First-principles data

BReW (Fmmm) was studied in PBEsol, where its logarithmic average phonon frequency ω_log equals 18.6 meV, its λ_L (clean limit) equals 43 nm, its clean-limit coherence length equals 55 nm, its spread of SC gap Δ(k) over the FS equals 24 % and its λ⟨ω²⟩ equals 505 meV².
1T-CoTe₂ was studied in PBEsol, where its logarithmic average phonon frequency ω_log equals 11.7 meV, its λ_L (clean limit) equals 50 nm, its clean-limit coherence length equals 874 nm and its λ⟨ω²⟩ equals 122 meV².
Within PBEsol, AlCaSi (P6₃/mmc) is found to have a logarithmic average phonon frequency ω_log of 12.7 meV, a λ_L (clean limit) of 59 nm, a clean-limit coherence length of 149 nm, a spread of SC gap Δ(k) over the FS of 84 % and a λ⟨ω²⟩ of 210 meV².